DFT results

At the DFT-r2SCAN level, ZrCu3Ge2 (space group C2/m, #12) shows a calculated electronic band gap of 0.0 eV.
At the DFT-r2SCAN level, ordered Sr0.5Ca0.5AgP (space group P-3m1, #164) (absolute temperature 300 K) shows a median mean free path of heat-carrying phonons of 14 nm, a median group speed of heat-conducting phonon modes of 2.0 km s⁻¹ and a median τ_ph (heat carriers) of 6.9 ps.
At the r²SCAN+rVV10 with HSE06 band edges level, a P6_3/mmc MnTe(0001)/R-3c Al2O3(0001) stack shows a hole barrier from MnTe into Al2O3 of 0.938 eV and an electron barrier from Al2O3 into MnTe of -6.19 eV.
According to DFT-r2SCAN, the cubic Laves phase ZrW2 (331) surface has a specific surface energy of 3.3 J/m^2.